First-principles data

* MgO [Fm-3m], Ga on Mg's site next to a vacancy of O: DFT-HSE06 transition level above valence band (0/-1) 5.86 eV, transition level below conduction band (0/-1) 0.68 eV
* GaVO4 [Cmcm], Mg_{Ga}: DFT-HSE06 (remark: further charges may be stable) transition level above valence band (+1/0) 0.36 eV, transition level below conduction band (+1/0) 4.40 eV, transition level above valence band (0/-1) 0.55 eV, transition level below conduction band (0/-1) 4.21 eV
* AgCuZnSnSe4 [I-4], V_{Cu}: DFT-HSE06 transition level above valence band (0/-1) 0.03 eV, transition level below conduction band (0/-1) 0.76 eV
* ordered Hf0.5Ti0.5O2 [P-1], Nb_{Hf}: r²SCAN with HSE06 band edges transition level above valence band (0/-1) 4.12 eV
* Sr2AlGeP [P21/m], B on Ge's site: DD-RSH-CAM transition level above valence band (0/-1) 0.40 eV, transition level below conduction band (0/-1) 0.27 eV
* 4H-SiC, H_{i}–S_{C} complex: DFT-r2SCAN (remark: S_C–H_i(+3) is lower with its parts further apart) transition level above valence band (+3/+1) 0.13 eV
* SbPO4 [P21/m], N_{O}, Wyckoff position 2e at (0.83, 0.25, 0.33): DFT-HSE06 transition level above valence band (+1/0) 0.14 eV, transition level below conduction band (+1/0) 5.32 eV, transition level above valence band (0/-1) 1.47 eV, transition level below conduction band (0/-1) 3.99 eV
* C17H10AgF5N4O2 [P-1], V_{N}: DFT-HSE06 transition level above valence band (+1/0) 0.19 eV, transition level below conduction band (+1/0) 2.64 eV, transition level above valence band (0/-1) 1.81 eV, transition level below conduction band (0/-1) 1.02 eV
* ZnSiAsP [Cc], Dy_{Zn}: r²SCAN with HSE06 band edges (remark: 4f levels left out) transition level above valence band (+1/0) 1.77 eV, transition level below conduction band (+1/0) 0.04 eV, transition level above valence band (0/-1) 1.80 eV, transition level below conduction band (0/-1) 0.01 eV
* tetragonal SrHfO3 [I4/mcm], Ce_{Sr}: r²SCAN with HSE06 band edges (remark: The perfect crystal gains by a distortion that a defect or a carrier set off in another calculation, so it is probably unstable at 0 K, and these numbers are for the undistorted form) transition level above valence band (+2/+1) 2.26 eV, transition level below conduction band (+2/+1) 3.47 eV, transition level above valence band (+1/0) 5.28 eV, transition level below conduction band (+1/0) 0.45 eV
* Bi3In5S12 [C2/m], S on Bi's site, site 4i at 0.32 0 0.77: DD-RSH-CAM transition level above valence band (+1/-1) 1.40 eV, transition level below conduction band (+1/-1) 0.83 eV
* monoclinic ZrO2, Sc_{Zr}–Sc_{Zr} complex: PBE0 transition level above valence band (0/-2) 1.65 eV